SSeZn2 in R3m, p-type conduction by HSE06+SOC => thermoelectric power at 600 K and a carrier density of 1e+18 cm⁻³ 559 μV/K, thermoelectric power at 600 K and a carrier density of 1e+19 cm⁻³ 364 μV/K, thermoelectric power at 600 K and a carrier density of 1e+20 cm⁻³ 195 μV/K, thermoelectric power at 600 K and a carrier density of 1e+21 cm⁻³ 83 μV/K
BeTe2Zn in Pmn21, p-type conduction by HSE06+SOC => thermoelectric power at 600 K and a carrier density of 1e+18 cm⁻³ 529 μV/K, thermoelectric power at 600 K and a carrier density of 1e+19 cm⁻³ 335 μV/K, thermoelectric power at 600 K and a carrier density of 1e+20 cm⁻³ 166 μV/K, thermoelectric power at 600 K and a carrier density of 1e+21 cm⁻³ 50 μV/K
Ag2ZnIn2S5 in Cm, electrons by r²SCAN+SOC (remark: The undoped crystal's own electrons and holes change the coefficient by 10 μV/K or more up to 10¹⁸ per cm³ at 900 K, and the second set's often at heavier doping and lower temperature too. Those values hang on the gap, and on giving electrons and holes the same relaxation time. r2SCAN usually makes a gap too narrow. HSE06 gives these bands a gap of 1.25 eV) => thermoelectric power at 600 K and a carrier density of 1e+18 cm⁻³ -344 μV/K, thermoelectric power at 600 K and a carrier density of 1e+19 cm⁻³ -165 μV/K, thermoelectric power at 600 K and a carrier density of 1e+20 cm⁻³ -55 μV/K
rock-salt lead telluride, p-type conduction by HSE06+SOC => thermoelectric power at 600 K and a carrier density of 1e+18 cm⁻³ 79 μV/K, thermoelectric power at 600 K and a carrier density of 1e+19 cm⁻³ 316 μV/K, thermoelectric power at 600 K and a carrier density of 1e+20 cm⁻³ 221 μV/K, thermoelectric power at 600 K and a carrier density of 1e+21 cm⁻³ 96 μV/K
Ag3TaTe4 in P-43m, electron carriers by r²SCAN+SOC (remark: The undoped crystal's own electrons and holes change the coefficient by 10 μV/K or more up to 10¹⁸ per cm³ at 900 K, and the second set's often at heavier doping and lower temperature too. Those values hang on the gap, and on giving electrons and holes the same relaxation time. r2SCAN usually makes a gap too narrow. HSE06 gives these bands a gap of 1.75 eV) => thermoelectric power at 600 K and a carrier density of 1e+18 cm⁻³ -693 μV/K, thermoelectric power at 600 K and a carrier density of 1e+19 cm⁻³ -494 μV/K, thermoelectric power at 600 K and a carrier density of 1e+20 cm⁻³ -297 μV/K, thermoelectric power at 600 K and a carrier density of 1e+21 cm⁻³ -108 μV/K
InSSeY in P-6m2, p-type conduction by r²SCAN+SOC (remark: The undoped crystal's own electrons and holes change the coefficient by 10 μV/K or more up to 10¹⁸ per cm³ at 900 K, and the second set's often at heavier doping and lower temperature too. Those values hang on the gap, and on giving electrons and holes the same relaxation time. r2SCAN usually makes a gap too narrow. HSE06 gives these bands a gap of 1.16 eV) => thermoelectric power at 600 K and a carrier density of 1e+18 cm⁻³ 438 μV/K, thermoelectric power at 600 K and a carrier density of 1e+19 cm⁻³ 245 μV/K, thermoelectric power at 600 K and a carrier density of 1e+20 cm⁻³ 86 μV/K
stannite-type CZTSe, electron carriers by HSE06+SOC => thermoelectric power at 600 K and a carrier density of 1e+18 cm⁻³ -295 μV/K, thermoelectric power at 600 K and a carrier density of 1e+19 cm⁻³ -137 μV/K, thermoelectric power at 600 K and a carrier density of 1e+20 cm⁻³ -93 μV/K
B6O18ScSr6Y in R-3, p-type conduction by HSE06+SOC (remark: The holes are so heavy that they may hop rather than move in bands, which the calculation assumes) => thermoelectric power at 600 K and a carrier density of 1e+18 cm⁻³ 815 μV/K, thermoelectric power at 600 K and a carrier density of 1e+19 cm⁻³ 616 μV/K, thermoelectric power at 600 K and a carrier density of 1e+20 cm⁻³ 418 μV/K, thermoelectric power at 600 K and a carrier density of 1e+21 cm⁻³ 217 μV/K
Ba3CaSe4 in Cmmm, p-type conduction by HSE06+SOC => thermoelectric power at 600 K and a carrier density of 1e+18 cm⁻³ 622 μV/K, thermoelectric power at 600 K and a carrier density of 1e+19 cm⁻³ 425 μV/K, thermoelectric power at 600 K and a carrier density of 1e+20 cm⁻³ 237 μV/K, thermoelectric power at 600 K and a carrier density of 1e+21 cm⁻³ 102 μV/K
BRh3Zr in Pm-3m, p-type conduction by r²SCAN+SOC (remark: The undoped crystal's own electrons and holes change the coefficient by 10 μV/K or more up to 10²⁰ per cm³ at 300 K, up to 10²⁰ at 600 K and up to 10²¹ at 900 K, and the second set's often at heavier doping and lower temperature too. Those values, of which some even have their sign reversed, hang on the overlap, and on giving electrons and holes the same relaxation time. r2SCAN can close a real gap. HSE06 gives these bands no gap) => thermoelectric power at 600 K and a carrier density of 1e+18 cm⁻³ -5 μV/K, thermoelectric power at 600 K and a carrier density of 1e+19 cm⁻³ -3 μV/K, thermoelectric power at 600 K and a carrier density of 1e+20 cm⁻³ 25 μV/K, thermoelectric power at 600 K and a carrier density of 1e+21 cm⁻³ 111 μV/K
magnesium tin nitride (MgSnN2) in Pna21, p-type conduction by HSE06+SOC => thermoelectric power at 600 K and a carrier density of 1e+18 cm⁻³ 675 μV/K, thermoelectric power at 600 K and a carrier density of 1e+19 cm⁻³ 478 μV/K, thermoelectric power at 600 K and a carrier density of 1e+20 cm⁻³ 290 μV/K, thermoelectric power at 600 K and a carrier density of 1e+21 cm⁻³ 145 μV/K
CaS6Sr in C2, p-type conduction by r²SCAN+SOC => thermoelectric power at 600 K and a carrier density of 1e+18 cm⁻³ 555 μV/K, thermoelectric power at 600 K and a carrier density of 1e+19 cm⁻³ 358 μV/K, thermoelectric power at 600 K and a carrier density of 1e+20 cm⁻³ 174 μV/K, thermoelectric power at 600 K and a carrier density of 1e+21 cm⁻³ 54 μV/K
AuCaScSe3 in P21/m, p-type conduction by r²SCAN+SOC (remark: The undoped crystal's own electrons and holes change the coefficient by 10 μV/K or more up to 10¹⁹ per cm³ at 300 K, up to 10²⁰ at 600 K and up to 10²⁰ at 900 K, and the second set's often at heavier doping and lower temperature too. Those values hang on the gap, and on giving electrons and holes the same relaxation time. r2SCAN usually makes a gap too narrow. HSE06 gives these bands a gap of 0.18 eV) => thermoelectric power at 600 K and a carrier density of 1e+18 cm⁻³ 17 μV/K, thermoelectric power at 600 K and a carrier density of 1e+19 cm⁻³ 29 μV/K, thermoelectric power at 600 K and a carrier density of 1e+20 cm⁻³ 91 μV/K, thermoelectric power at 600 K and a carrier density of 1e+21 cm⁻³ 10 μV/K
BiTaO4 in Pnc2, holes by HSE06+SOC => thermoelectric power at 600 K and a carrier density of 1e+18 cm⁻³ 777 μV/K, thermoelectric power at 600 K and a carrier density of 1e+19 cm⁻³ 579 μV/K, thermoelectric power at 600 K and a carrier density of 1e+20 cm⁻³ 382 μV/K, thermoelectric power at 600 K and a carrier density of 1e+21 cm⁻³ 195 μV/K
bismuth tungstate (Bi2WO6) in Aea2, p-type conduction by r²SCAN+SOC => thermoelectric power at 600 K and a carrier density of 1e+18 cm⁻³ 765 μV/K, thermoelectric power at 600 K and a carrier density of 1e+19 cm⁻³ 567 μV/K, thermoelectric power at 600 K and a carrier density of 1e+20 cm⁻³ 370 μV/K, thermoelectric power at 600 K and a carrier density of 1e+21 cm⁻³ 180 μV/K
Ga4SbAs3 in P-43m, holes by HSE06+SOC => thermoelectric power at 600 K and a carrier density of 1e+18 cm⁻³ 517 μV/K, thermoelectric power at 600 K and a carrier density of 1e+19 cm⁻³ 322 μV/K, thermoelectric power at 600 K and a carrier density of 1e+20 cm⁻³ 152 μV/K, thermoelectric power at 600 K and a carrier density of 1e+21 cm⁻³ 60 μV/K
zirconium disulfide (ZrS2) in P63mc, electron carriers by HSE06+SOC => thermoelectric power at 600 K and a carrier density of 1e+18 cm⁻³ -738 μV/K, thermoelectric power at 600 K and a carrier density of 1e+19 cm⁻³ -539 μV/K, thermoelectric power at 600 K and a carrier density of 1e+20 cm⁻³ -342 μV/K, thermoelectric power at 600 K and a carrier density of 1e+21 cm⁻³ -151 μV/K
CaPb3 in Pm-3m, electrons by HSE06+SOC => thermoelectric power at 600 K and a carrier density of 1e+18 cm⁻³ -28 μV/K, thermoelectric power at 600 K and a carrier density of 1e+19 cm⁻³ -28 μV/K, thermoelectric power at 600 K and a carrier density of 1e+20 cm⁻³ -31 μV/K, thermoelectric power at 600 K and a carrier density of 1e+21 cm⁻³ -46 μV/K
alpha-PbO2-type tin dioxide, electron carriers by HSE06+SOC => thermoelectric power at 600 K and a carrier density of 1e+18 cm⁻³ -390 μV/K, thermoelectric power at 600 K and a carrier density of 1e+19 cm⁻³ -200 μV/K, thermoelectric power at 600 K and a carrier density of 1e+20 cm⁻³ -63 μV/K
K4BeP2 in R-3m, electrons by HSE06+SOC => thermoelectric power at 600 K and a carrier density of 1e+18 cm⁻³ -436 μV/K, thermoelectric power at 600 K and a carrier density of 1e+19 cm⁻³ -244 μV/K, thermoelectric power at 600 K and a carrier density of 1e+20 cm⁻³ -87 μV/K
ilmenite-type TiSnO3 in R-3, holes by HSE06+SOC => thermoelectric power at 600 K and a carrier density of 1e+18 cm⁻³ 477 μV/K, thermoelectric power at 600 K and a carrier density of 1e+19 cm⁻³ 282 μV/K, thermoelectric power at 600 K and a carrier density of 1e+20 cm⁻³ 114 μV/K
MgZnTe2 in I-42d, electrons by HSE06+SOC => thermoelectric power at 600 K and a carrier density of 1e+18 cm⁻³ -349 μV/K, thermoelectric power at 600 K and a carrier density of 1e+19 cm⁻³ -167 μV/K, thermoelectric power at 600 K and a carrier density of 1e+20 cm⁻³ -88 μV/K
thorium nitride iodide (ThNI) in P4/nmm, electron carriers by HSE06+SOC => thermoelectric power at 600 K and a carrier density of 1e+18 cm⁻³ -568 μV/K, thermoelectric power at 600 K and a carrier density of 1e+19 cm⁻³ -371 μV/K, thermoelectric power at 600 K and a carrier density of 1e+20 cm⁻³ -186 μV/K, thermoelectric power at 600 K and a carrier density of 1e+21 cm⁻³ -99 μV/K
Ba3O6Y2 in I4/mmm, p-type conduction by r²SCAN+SOC => thermoelectric power at 600 K and a carrier density of 1e+18 cm⁻³ 704 μV/K, thermoelectric power at 600 K and a carrier density of 1e+19 cm⁻³ 506 μV/K, thermoelectric power at 600 K and a carrier density of 1e+20 cm⁻³ 314 μV/K, thermoelectric power at 600 K and a carrier density of 1e+21 cm⁻³ 165 μV/K